{"formula": "half-Heusler SnIrNb", "xc": "r²SCAN", "volume of the conventional unit cell [Å³]": 238.6, "number of formula units Z": 4}
{"formula": "orthorhombic Zr2Hf2CN3", "sg": "Pmm2", "xc": "r²SCAN", "unit cell volume [Å³]": 96.51, "number of formula units Z": 1}
{"formula": "orthorhombic Ir2Mn5Ca", "sg": "Amm2", "xc": "GGA-PBE", "unit cell volume (Z = 2) [Å³]": 254.6}
{"formula": "tetragonal AlCrLu2O6", "sg": "P4/mmm", "xc": "HSE", "remark": "not the ground state", "cell volume V [Å³]": 102.5, "number of atoms in the cell": 10}
{"formula": "orthorhombic Y3O4Br", "sg": "Cmcm", "xc": "r2SCAN+rVV10", "volume of the conventional unit cell (32 atoms) [Å³]": 548.2, "volume per atom [Å³]": 17.13}
{"formula": "orthorhombic Np2RhKS4", "sg": "Cmcm", "xc": "r²SCAN", "conventional cell volume (Z = 4) [Å³]": 749.8}
{"formula": "trigonal SnInSb", "sg": "P3m1", "xc": "r²SCAN", "cell volume V (Z = 1) [Å³]": 88.31, "volume per atom [Å³]": 29.44}
{"formula": "orthorhombic HgGeS", "sg": "Pmn21", "xc": "GGA-PBEsol", "cell volume [Å³]": 136.9, "number of formula units Z": 2, "volume per atom [Å³]": 22.82}
{"formula": "hexagonal MoMg2B6", "sg": "P6/mmm", "xc": "r²SCAN", "volume of the unit cell (9 atoms) [Å³]": 81.18, "volume per atom [Å³]": 9.020}
{"formula": "orthorhombic AlGa2NSb2", "sg": "Imm2", "xc": "LDA", "volume of the unit cell [Å³]": 246.5, "number of atoms in the cell": 12}
{"formula": "monoclinic ZrLi2KCsS4", "sg": "P2", "xc": "GGA-PBEsol", "conventional cell volume (9 atoms) [Å³]": 241.4, "volume per atom [Å³]": 26.83}
{"formula": "trigonal Zn3Cd3TeS2Se3", "sg": "P31m", "xc": "Stillinger-Weber (force field)", "cell volume (Z = 1) [Å³]": 301.3}